Simulation summary

damiaoite (PtIn2), In 3d5/2 by HSE06 hybrid DFT => E_B referred to the Fermi level 441.25 eV
orthorhombic VMn2B4 [Immm] by r2SCAN meta-GGA => n(V 3d) per atom summed over filled states 3.9, centroid of the occupied V 3d PDOS (E_F = 0) -3.20 eV, n(Mn 3d) per atom summed over filled states 5.8, centroid of the occupied Mn 3d PDOS (E_F = 0) -2.76 eV, n(B 2p) per atom summed over filled states 2.6, centroid of the occupied B 2p PDOS (E_F = 0) -5.62 eV
monoclinic Cs3UNp2Se6 [C2/m] by r2SCAN+rVV10 => n(Cs 5p) per atom summed over filled states 6.0, normalized first moment of the occupied Cs 5p projected density of states about the VBM -9.99 eV, n(U 6d) per atom summed over filled states 1.9, n(U 5f) per atom summed over filled states 3.2, normalized first moment of the occupied U 5f projected density of states about the VBM -0.29 eV, n(Np 6d) per atom summed over filled states 1.9
monoclinic Sr2TiO4 [P2_1/c] by r2SCAN meta-GGA => elastic stiffness constant C44 37.6 GPa, elastic stiffness constant C55 31.2 GPa, elastic stiffness constant C66 36.6 GPa, elastic stiffness constant C15 -3.0 GPa, elastic stiffness constant C25 -0.5 GPa, elastic stiffness constant C35 12.1 GPa